With r2SCAN, we obtain for Ag5As (space group Cm) a volume-normalised absorption cross-section of a small spherical particle in water over 400–700 nm of 19 μm²/μm³ and a volume-normalised absorption cross-section of a small spherical particle in water over 700–1350 nm of 3.7 μm²/μm³.
With r2SCAN+rVV10, we obtain for BiSnTe3 (space group P-31m) a G of 12 GPa and a Young's modulus of 30 GPa.
With r2SCAN+U and HSE06, we obtain for BaMn(SO4)2 (space group P321) (remark: signs depend on the cell's orientation) an e11 component of the piezoelectric stress tensor of -0.14 C/m2 and an e14 component of the piezoelectric stress tensor of -0.09 C/m2.
With r2SCAN, we obtain for NaPd3Ge2 (space group Imma) an interband ε2 at 0.5 eV of 38, an interband ε2 at 0.75 eV of 27, an interband ε2 at 1 eV of 35, an interband ε2 at 1.25 eV of 22, an interband ε2 at 1.5 eV of 19 and an interband ε2 at 2 eV of 15.